Computed values

We ran r²SCAN+rVV10 on Sr2MgBi2 [Cmc21] and found that its upper bound on the polar well depth is 48.6 meV atom⁻¹ and its energy of the nonpolar reference structure relative to the polar phase is 48.6 meV atom⁻¹.